Sc1 Te3 [Cmcm] by r²SCAN+rVV10 -> calculated energy gap including spin-orbit interaction 0.00 eV
Li2 S3 Ti1 [C2/m] by r²SCAN -> B/G ratio 1.46, vl 6.23 km/s, S-wave velocity VS 3.73 km/s, average sound speed v_avg 4.13 km/s, ΘD 484 K, glass limit of κ_lat 1.2 W/(m·K)
Ge2 Mo1 V1 Zr1 [Pmc2_1] by PET-OMat-S (machine-learned potential) -> bulk modulus B 154 GPa
Mg4 P3 Rb1 [P4/mmm] by TASK -> electron effective mass m* 0.41 mₑ